## NaLiS [Pnma], (1 0 0) surface
DFT (r2SCAN) results
surface ionization energy: 3.53 eV

## Sc5Ir4Pd [P4/mmm]
DFT (PBEsol) results
remark: doubtful
density of states within about 0.2 eV of the Fermi level: 0.290 states/eV per atom

## Ni5AlSe2 [I4/mmm]
r2SCAN+rVV10 results
log moment slope with log volume: 2.35
hydrostatic bulk modulus: 51.7 GPa

## ZnO, Zn migration by the vacancy mechanism, wurtzite, charge -2
CCSD(T) embedded in RPA+ results
remark: not checked against measurements
migration barrier (one hop, over the shortest distance, 3.21 Å): 1.13 eV